{"formula": "MgO", "sg": "Fm-3m", "lab value": "zone-centre TO phonon 400 cm⁻¹ (NaCl type, infrared reflectivity oscillator fit)", "xc": "DFT (LDA)", "zone-center TO phonon frequency [cm^-1]": 408}
{"formula": "zinc-blende InP", "sg": "F-43m", "lab value": "zone-centre TO phonon 307 cm⁻¹ (zincblende, 298 K)", "xc": "vdW-DF-cx", "zone-center TO phonon frequency [cm^-1]": 295}